DFT results

triclinic CaBr2·4H2O in P-1 by r2SCAN+rVV10 shifted to the HSE06 gap -> refractive index at long wavelengths 1.67, electronic permittivity 2.78, refractive index at 589 nm 1.69, birefringence at long wavelengths 0.049, birefringence at 589 nm 0.053, Abbe number 45